With PBEsol, we obtain for TiPt3Si3Ge (Pm) a cell volume (8 atoms) of 123.0 Å³ and a volume per atom of 15.38 Å³. With GFN1-xTB (tight binding), we obtain for B1 germanium carbide a cell volume of 85.10 Å³, a number of formula units Z of 4 and a volume per atom of 10.64 Å³. With SOGGA, we obtain for ordered Ba₀.₂₅Ca₀.₇₅Se (Imma) a cell volume (32 atoms) of 891.5 Å³. With EAM (force field), we obtain for FeCu (R3̄m) a cell volume (hexagonal axes, 6 atoms) of 71.09 Å³. Calculations on BaSeS (Cc) with r2SCAN yield a cell volume (12 atoms) of 382.1 Å³. With PBE, we obtain for SrLi₂Ge (Pmmn) a cell volume of 185.8 Å³ and a number of formula units Z of 2. Calculations on SnIn₂CdAs₃P (Cc) with PET-OMAD-S (machine-learned potential) yield a cell volume of 876.5 Å³ and a number of atoms in the cell of 32. With r2SCAN, we obtain for Mn₃Lu₂Si₅ (P4/mnc) a cell volume of 593.6 Å³, a number of formula units Z of 4 and a volume per atom of 14.84 Å³. With PBEsol, we obtain for Mg₂SrPAs (Cm) a cell volume (Z = 2) of 236.2 Å³ and a volume per atom of 23.62 Å³. With r2SCAN, we obtain for InCu₂Ni₂Sb (P6̄m2) a cell volume (Z = 1) of 86.04 Å³ and a volume per atom of 14.34 Å³. Calculations on nickeline (NiAs) (P63/mmc) with PET-OMat-S (machine-learned potential) yield a cell volume (Z = 2) of 57.50 Å³ and a volume per atom of 14.37 Å³. Calculations on lithium azide (LiN₃) (C2/m) with PBE yield a cell volume (Z = 2) of 91.28 Å³. Calculations on Ba2Pt9Ga16 (Immm) with r2SCAN yield a cell volume (54 atoms) of 965.0 Å³. With r2SCANh, we obtain for Li2SO4 (I-42m) a cell volume (14 atoms) of 146.4 Å³. Calculations on TaInS₂Se₂ (Pm) with PET-OMAD-S+D3(BJ) (machine-learned potential) yield a cell volume of 126.9 Å³ and a number of formula units Z of 1. With r2SCAN, we obtain for KHgAs (P63/mmc) a cell volume (Z = 2) of 179.3 Å³ and a volume per atom of 29.89 Å³. Calculations on ordered NiAs₀.₅Sb₀.₅ (P6̄m2) with PBE+D2 yield a cell volume of 62.53 Å³ and a number of atoms in the cell of 4. With PBEsol, we obtain for RbHgBr3 (C2/m) a cell volume (20 atoms) of 721.4 Å³. With PET-OMat-S (machine-learned potential), we obtain for Ir₃Ru₂NiBa₃Sb₂As₄ (P1) a cell volume (Z = 1) of 344.1 Å³ and a volume per atom of 22.94 Å³. With BEEF-vdW, we obtain for Ti₃Sc₂N₄ (P3̄m1) a cell volume (9 atoms) of 102.4 Å³. Calculations on InAuLi₂ (F4̄3m) with PBEsol yield a cell volume of 266.8 Å³, a number of formula units Z of 4 and a volume per atom of 16.67 Å³. Calculations on Nb3Ir (Pm-3n) with r2SCAN yield a cell volume of 136.5 Å³, a number of atoms in the cell of 8 and a volume per atom of 17.06 Å³. With PBEsol, we obtain for ScTiGe (P4/nmm) a cell volume (6 atoms) of 107.9 Å³. Calculations on PuHgRbCl₆ (P3̄1c) with r2SCAN+U yield a cell volume (18 atoms) of 618.3 Å³ and a volume per atom of 34.35 Å³. Calculations on ZrMoN2 (P-6m2) with PBEsol yield a cell volume of 50.25 Å³ and a number of atoms in the cell of 4. With r2SCAN, we obtain for ordered Pd₃Te₁.₅Se₀.₅ (R3) a cell volume (hexagonal axes, 30 atoms) of 625.6 Å³ and a volume per atom of 20.85 Å³. With r2SCAN, we obtain for Ni₂ScSi₂ (I4/mmm) a cell volume (Z = 2) of 137.4 Å³. Calculations on AuScC (P6₃mc) with r2SCAN yield a cell volume of 90.69 Å³, a number of formula units Z of 2 and a volume per atom of 15.12 Å³. With r2SCAN, we obtain for Ga₂Ca₃O₆ (I4/mmm) a cell volume of 271.2 Å³, a number of atoms in the cell of 22 and a volume per atom of 12.33 Å³. Calculations on CdLi₂GeSe₂Te₂ (C2) with PBEsol yield a cell volume of 429.4 Å³ and a number of atoms in the cell of 16. With r2SCAN, we obtain for Al₅GaSc₂ (Pmmm) a cell volume of 135.6 Å³ and a number of formula units Z of 1. Calculations on Nb₄TaC₄N (C2/m) with r2SCAN yield a cell volume (Z = 2) of 223.0 Å³.